r2SCAN with spin–orbit coupling run on Li2ZnCl4 (space group Fd-3m), electrons finished: 600 K Seebeck coefficient when doped to 1e+18 carriers per cubic centimeter = -494 μV K⁻¹, 600 K Seebeck coefficient when doped to 1e+19 carriers per cubic centimeter = -300 μV K⁻¹, 600 K Seebeck coefficient when doped to 1e+20 carriers per cubic centimeter = -140 μV K⁻¹
HSE06 with spin–orbit coupling run on Cu2ZnTiS4 (space group I-42m), electrons finished: 600 K Seebeck coefficient when doped to 1e+18 carriers per cubic centimeter = -658 μV K⁻¹, 600 K Seebeck coefficient when doped to 1e+19 carriers per cubic centimeter = -460 μV K⁻¹, 600 K Seebeck coefficient when doped to 1e+20 carriers per cubic centimeter = -268 μV K⁻¹, 600 K Seebeck coefficient when doped to 1e+21 carriers per cubic centimeter = -104 μV K⁻¹
r2SCAN with spin–orbit coupling run on Na₂B₁₂H₁₂ (space group P2₁/c), electrons finished: 600 K Seebeck coefficient when doped to 1e+18 carriers per cubic centimeter = -507 μV K⁻¹, 600 K Seebeck coefficient when doped to 1e+19 carriers per cubic centimeter = -311 μV K⁻¹, 600 K Seebeck coefficient when doped to 1e+20 carriers per cubic centimeter = -135 μV K⁻¹
r2SCAN with spin–orbit coupling run on Mg₄B₆O₁₂S (space group I4̄3m), electrons finished: 600 K Seebeck coefficient when doped to 1e+18 carriers per cubic centimeter = -496 μV K⁻¹, 600 K Seebeck coefficient when doped to 1e+19 carriers per cubic centimeter = -300 μV K⁻¹, 600 K Seebeck coefficient when doped to 1e+20 carriers per cubic centimeter = -126 μV K⁻¹